Calculations on RbZr2(PO4)3 (space group R-3c) with r2SCAN yield an average phonon frequency of the Rb atoms of 71 cm-1, an average phonon frequency of the Zr atoms of 235 cm-1, an average phonon frequency of the P atoms of 655 cm-1 and an average phonon frequency of the O atoms of 496 cm-1.
Calculations on orthorhombic FeSiTa (space group Ama2, No. 40) with r2SCAN yield a rigidity modulus of 148 GPa and a modulus of elasticity in tension of 367 GPa.
With HSE06, we obtain for cubic Nb3O8W (space group Pm-3m, No. 221) (+0.8% uniaxial deformation along [111]) a min. optical phonon freq. at Γ (imag. as negative) of -438.9 cm-1.
Calculations on amorphous Ti71Zr29 oxide with r2SCAN+rVV10 (remark: a learned potential made the glass) yield a harmonic cV at 100 K of 0.211 J g⁻¹ K⁻¹, a harmonic cV at 150 K of 0.346 J g⁻¹ K⁻¹, a harmonic cV at 200 K of 0.453 J g⁻¹ K⁻¹, a harmonic cV at 250 K of 0.534 J g⁻¹ K⁻¹, a harmonic cV at 300 K of 0.593 J g⁻¹ K⁻¹ and a harmonic cV at 400 K of 0.670 J g⁻¹ K⁻¹.
With r2SCAN+rVV10, we obtain for cubic AgIn5Te8 (space group F-43m, No. 216) a Fermi-level density of states of 0.043 per eV per atom.
With r2SCAN+rVV10, we obtain for hexagonal promethium chloride (space group P63/mmc, No. 194) (remark: 4f levels left out) a theoretical lowest direct bandgap of 3.53 eV.
With r2SCAN shifted to the HSE06 gap, we obtain for CaAgScS3 (space group Cmcm) a refractive index in the long-wavelength limit of 2.59, an ε∞ of 6.73, a refractive index at 589 nm of 2.83, an optical birefringence (λ → ∞) of 0.064, a birefringence value (Δn) at λ = 589 nm of 0.103 and a threshold energy for direct absorption of 1 per micrometer of 2.45 eV.
Calculations on orthorhombic Ge4HfPt4Zr2 (space group Immm, No. 71) (pressurized to 8 GPa) with r2SCAN yield an average volume per atom of 16.5 Å³/atom.